First-principles data

According to DFT (r2SCAN), Pb₂TiOF₆ [P1] has a total spin moment per formula unit of 0.00 μB.
At the DFT (r2SCAN) level, AgClF4 [I4/mcm] shows a net magnetic moment of 0.00 μB per formula unit.
According to LDA (VWN), Cu3Co [P4/mmm] (remark: another spin order may be lower) has a net moment of 1.40 μB/formula unit.
According to DFT-PBEsol, ThPt₄Si [P6/mmm] has a total magnetic moment of 0.00 μB per formula unit.